Computed values

Calculations on n-type conduction in mercury thioindate thiospinel with r2SCAN with spin–orbit coupling yield a 300 K Seebeck coefficient when doped to 1e+18 carriers per cubic centimeter of -197 μV K⁻¹ and a 300 K Seebeck coefficient when doped to 1e+19 carriers per cubic centimeter of -64 μV K⁻¹.